DFT results

BeAl2SiN4 [Pc] by r2SCAN+rVV10 -> unit cell volume 149.0 Å³, number of formula units Z 2
Rb2Li2CaZnSe4 [C222] by r2SCAN -> conventional cell volume (Z = 2) 554.2 Å³
ordered AgI0.5Cl0.5 [P4/mmm] by GFN1-xTB (tight binding) -> volume of the unit cell 102.7 Å³, number of atoms in the cell 4
ScHf5 [P-62m] by PET-MAD-S 1.6 (machine-learned potential) -> cell volume V 136.4 Å³, number of atoms in the cell 6
GeIn2S4 [I-4m2] by r2SCAN -> unit cell volume 302.7 Å³, number of formula units Z 2
gallium arsenide by LAK -> volume of the unit cell 191.0 Å³, number of formula units Z 4, volume per atom 23.87 Å³
W4Se3STe4 [Cm] by HSE06+D3(BJ) -> volume of the unit cell (24 atoms) 508.5 Å³
Pd2Au3In2Ge3 [P2/m] by PET-OMat-S (machine-learned potential) -> unit cell volume (10 atoms) 196.6 Å³, volume per atom 19.66 Å³
Pd3AgCu2 [P4/mmm] by PBEsol -> unit-cell volume 83.20 Å³, number of atoms in the cell 6
CsCrSO6 [P312] by PET-OMat-S (machine-learned potential) -> unit cell volume 135.5 Å³, number of atoms in the cell 9
ZrNiCuAl [P-6m2] by EAM (force field) -> unit cell volume 124.0 Å³, number of formula units Z 2, volume per atom 15.50 Å³
ZnGaAlTe4 [I-4] by r2SCAN -> cell volume (14 atoms) 433.4 Å³, volume per atom 30.96 Å³
CaBe4CN2 [R-3m] by r2SCAN -> conventional cell volume (hexagonal axes, Z = 3) 196.8 Å³, volume per atom 8.200 Å³
Ca2ZnNAs [P21/m] by PBEsol -> unit cell volume (10 atoms) 191.0 Å³, volume per atom 19.10 Å³
LiI·H2O [Pmma] by r2SCAN+D4 -> volume of the conventional unit cell 153.0 Å³, number of atoms in the cell 10
YScLu4Ta2O14 [C2/m] by GAM -> conventional cell volume 577.4 Å³, number of atoms in the cell 44, volume per atom 13.12 Å³